Computed values

A (10-11) slab of Ir2Rh [#164] (11.0 Å film) was studied in hybrid DFT (HSE06) (remark: doubtful: it includes the strain energy of another functional's geometry), where its surface energy γ equals 3.16 J m-2. The (120) surface of Mg2AlAsN4 [Pmn21] was studied in DFT (r2SCAN), where its surface energy γ equals 1.64 J m-2.